Simulation summary

With MACE-MPA-0 (machine-learned potential), we obtain for In2Al2PAsSb2 in Fmm2 a cell volume (32 atoms) of 911.5 Å³.
With PET-OMat-S+D3(BJ) (machine-learned potential), we obtain for Ga2SeS in Imm2 a cell volume V of 736.5 Å³ and a number of formula units Z of 8.
Calculations on Be12V in I4/mmm with r2SCAN meta-GGA yield a cell volume V (26 atoms) of 215.3 Å³.
With r2SCAN meta-GGA, we obtain for CuPt5 in P4/mmm a volume of the conventional unit cell of 88.33 Å³, a number of atoms in the cell of 6 and a volume per atom of 14.72 Å³.
Calculations on NaSbF6 in R-3 with r2SCAN meta-GGA (remark: doubtful) yield a volume of the unit cell (hexagonal axes, Z = 3) of 349.5 Å³.
Calculations on BeLi2F4 in R-3 with HSEsol yield a cell volume (hexagonal axes, 126 atoms) of 1334 Å³.
With DFT-LDA, we obtain for Zn3BeSe4 in P-43m a unit-cell volume (Z = 1) of 162.6 Å³.
Calculations on WN in P63mc with DFT (PBEsol) yield a volume of the conventional unit cell (Z = 8) of 159.4 Å³ and a volume per atom of 9.961 Å³.
With r2SCAN meta-GGA, we obtain for CdTl4Sb4S in R3m a volume of the unit cell (hexagonal axes) of 1055 Å³ and a number of formula units Z of 3.
Calculations on Bi2Mn2Ca in P-3m1 with r2SCAN meta-GGA yield a cell volume of 140.9 Å³, a number of atoms in the cell of 5 and a volume per atom of 28.18 Å³.
With PET-OMat-S+D3(BJ) (machine-learned potential), we obtain for Hf2S3Se in Pm a unit cell volume of 134.1 Å³ and a number of atoms in the cell of 6.
Calculations on CoFe3P4O16 in Pm with r2SCAN+U yield a unit cell volume (Z = 1) of 273.4 Å³.